First-principles data

Formula	Symmetry	Case	Functional	Remark	Result	expt.
monoclinic ordered In0.5Al0.5I2	P2_1/m	neutral V_I center (site 1 of 6), 24-atom supercell, referenced to the pure elements	rVV10	-	defect formation enthalpy ΔHf 2.8 eV	-
monoclinic Ti6Ca2O11N2	Cm	-	DFT (r2SCAN)	-	formation energy relative to the convex hull 78 meV atom⁻¹; crystal binding energy relative to isolated atoms 6.52 eV atom⁻¹; ρ 3.71 g/cm³	-
trigonal Zn7AuPt2	P3m1	-	DFT (PBEsol)	-	atomic volume 16 Å³/atom	-
monoclinic FeMnLaCaO6	Pc	-	r2SCAN+U shifted to the HSE06 gap	-	index of refraction at 589 nm almost perpendicular to the ab-plane 2.59; nb(589 nm) 2.59; index of refraction at 6° to the a-axis for a wavelength of 589 nm 2.60	-
rhombohedral HfVB2O6	R-3	-	r2SCAN+U	-	magnetic moment 0.0 μB/atom	-
Fe57Si11B32 glass (at.%)	-	-	DFT (r2SCAN)	a learned potential made the glass	vibrational specific heat (harmonic, T = 500 K) 0.597 J/(g K); vibrational specific heat (harmonic, T = 600 K) 0.612 J/(g K)	-
monoclinic LaAs2P	Pm	conduction electrons	r2SCAN+SOC	The undoped crystal's own electrons and holes change the coefficient by 10 μV/K or more up to 10¹⁹ per cm³ at 300 K, up to 10²⁰ at 600 K and up to 10²⁰ at 900 K, and the second set's often at heavier doping and lower temperature too. Those values hang on the overlap, and on giving electrons and holes the same relaxation time. r2SCAN can close a real gap. HSE06 gives these bands no gap	peak τ-scaled power factor σS²/τ at 300 K 4.9 ×10¹⁰ W/(m K² s); peak τ-scaled power factor σS²/τ at 600 K 14 ×10¹⁰ W/(m K² s); peak τ-scaled power factor σS²/τ at 900 K 30 ×10¹⁰ W/(m K² s)	-
monoclinic CdPbSr2Cl8	P2/m	-	r2SCAN+rVV10	-	calculated band gap 4.2 eV	-
Si51N49 glass (at.%, density 2.488 g/cm³)	-	-	r2SCAN with HSE06's shift	a learned potential made the glass; this method failed a lab check: refractive index	index of refraction (n) for 633 nm light 2.410	-
trigonal silicon diselenide (SiSe2)	P-3m1	-	rVV10	-	calculated band gap 0.3 eV	SiSe2 (phase not stated): band gap = 2.4 eV
tetragonal Ti3ZnLa2O10	I-4m2	-	DFT (r2SCAN)	-	powder d_eff 0.33 pm/V; maximum second-order NLO coefficient d for co-polarized fundamental and SH waves 0.46 pm/V; Miller's ratio 0.004 pm/V	-
trigonal Zn2HgTe3	P3m1	-	hybrid DFT (HSE06)	-	wavenumber of the lowest-lying optical phonon at the Brillouin zone centre (negative if imaginary) 27.07 1/cm	-